Calculated properties

DFT-r2SCAN gives BaMg(TeO<sub>3</sub>)<sub>2</sub> (Pa-3) a unit-cell volume (40 atoms) of 707.2 Å³.
BEEF-vdW predicts that NaBaSb (P-62m) has a volume of the unit cell of 327.0 Å³, a number of formula units Z of 3 and a volume per atom of 36.33 Å³.